DFT results

orthorhombic Y₃Ir₃Zn (Cmcm), Ir-193 Moessbauer spectrometry by r²SCAN → average isomer shift relative to Ir metal 1.62 mm/s
tetragonal SmIr₂Ge₂ (P4/nmm), Ir-193 Moessbauer spectrometry by r²SCAN → average isomer shift relative to Ir metal 0.13 mm/s
tetragonal Sr₂MgIr₄Sb₃ (P4̄m2), Ir-193 Moessbauer spectrometry by r²SCAN → average isomer shift relative to Ir metal -0.41 mm/s
orthorhombic Mg₃Ir₃Ga₂ (Immm), Ir-193 Moessbauer spectrometry by r²SCAN → average isomer shift relative to Ir metal -0.14 mm/s
tetragonal Cr₃FeIr₁₂ (P4/mmm), Ir-193 Moessbauer spectrometry by r²SCAN → average isomer shift relative to Ir metal 0.58 mm/s